Calculated properties

In5P3As2 (Imm2)
functional: PET-MAD-S 1.6+D3(BJ) (machine-learned potential)
unit cell volume: 527.6 Å³
number of formula units Z: 2

Nb3Ag2 (I4/mmm)
functional: r²SCAN
unit-cell volume: 176.8 Å³
number of formula units Z: 2
volume per atom: 17.68 Å³

orthorhombic silicon disulfide (Ibam)
functional: rVV10
cell volume V (12 atoms): 292.3 Å³
volume per atom: 24.36 Å³

ReMoN2O2 (Pc)
functional: GGA-PBE
unit cell volume (12 atoms): 121.9 Å³

Na2LiSc6Nb3N12 (Fmm2)
functional: MACE-MPA-0 (machine-learned potential)
cell volume (Z = 4): 1103 Å³

S (sulfur) (P3221)
functional: GGA-PBE
remark: doubtful
volume of the conventional unit cell: 102.0 Å³
number of atoms in the cell: 3

SrAg3Ge2 (C2/m)
functional: r²SCAN
unit cell volume (24 atoms): 509.0 Å³
volume per atom: 21.21 Å³

YZr4Ru5 (P4/mmm)
functional: r2SCAN+rVV10
unit-cell volume: 176.2 Å³
number of atoms in the cell: 10

Tl2CuBeCl6 (P-1)
functional: r2SCAN+rVV10
unit cell volume (Z = 2): 487.8 Å³
volume per atom: 24.39 Å³

Ir2OsTe6 (Pnma)
functional: r²SCAN
unit cell volume (36 atoms): 873.4 Å³
volume per atom: 24.26 Å³

AuF (I4/mmm)
functional: LDA
cell volume V (Z = 4): 115.8 Å³
volume per atom: 14.48 Å³

La2PtMgN (P4/mmm)
functional: optB86b-vdW
cell volume (5 atoms): 105.9 Å³
volume per atom: 21.18 Å³